Simulation summary

HSE06 run on chalcopyrite BeCN2 [I-42d], spin polarisation off finished: mean atomic volume = 6.0 A^3/atom
r2SCAN run on trigonal LaScPd2Ge2 [P-3m1] finished: avg. Im ε_inter for λ from 800 to 2500 nm = 19
vdW-DF-cx run on trigonal SnY4S7 [P-3m1] finished: calculated lowest direct bandgap = 1.587 eV
PBEsol+SOC run on cubic Fe7InN2 [Fm-3m] finished: calculated band gap = 0.00 eV
r2SCAN+U shifted to the HSE06 gap run on Na2CuNiF6 [P21/c] finished: direct absorption edge (α = 1 μm⁻¹) = 4.38 eV, calculated absorption onset energy minus bandgap = 0.10 eV, direct absorption edge (α = 10 μm⁻¹) = 5.88 eV, α at 589 nm (direct transitions only) = 0.00 per μm, theoretical maximum power conversion efficiency of a 0.5 μm thick solar cell from direct absorption = 0.0 %
r2SCAN+SOC run on orthorhombic Rb2PtBr3Cl [Amm2] finished: spin splitting of the valence band = 0.00 meV, coefficient α of the SOC-induced valence-band spin splitting = 0.05 eV Å, spin-splitting energy ΔE (CB) = 0.00 meV
r2SCAN run on LaFeAs2 [Pmma] finished: La 5d projected DOS at the Fermi level (states/eV per La atom) = 0.31, La 4f projected DOS at the Fermi level (states/eV per La atom) = 0.057, Fe 3d projected DOS at the Fermi level (states/eV per Fe atom) = 0.63, As 4s projected DOS at the Fermi level (states/eV per As atom) = 0.012, As 4p projected DOS at the Fermi level (states/eV per As atom) = 0.13
a search for hops corrected in HSE06 (with a learned potential, which alone relaxed some or all structures) run on tetragonal Hf2TiO6 [P4_2/mnm] (remark: here with no correction for the supercell's size) finished: HSE06 migration energy for vacancy-mediated O diffusion along the most favorable pathway = 1.24 eV